Simulation summary

1. Ir3Mn (Pmmn, #59): r²SCAN shear modulus 131 GPa, Young's modulus 340 GPa, Poisson ratio 0.30, density 18.8 g/cm³, hydrostatic bulk modulus 279 GPa, universal anisotropy index 0.22
2. ordered ZnGe0.5Si0.5P2 (I-4, #82): r²SCAN shear modulus 57.4 GPa, Young's modulus 142 GPa, Poisson ratio 0.23, density 3.80 g/cm³, hydrostatic bulk modulus 88.9 GPa, universal anisotropy index 0.48